{"compound": "TaNi3(100) [Pmmn]/ZnV2O6(001) [C2/m] stack", "method": "r2SCAN+rVV10 with HSE06 band edges", "remark": "this method failed a lab check: a barrier's change between two metals on one substrate", "electron injection barrier [eV]": 0.55, "hole injection barrier [eV]": 3.03}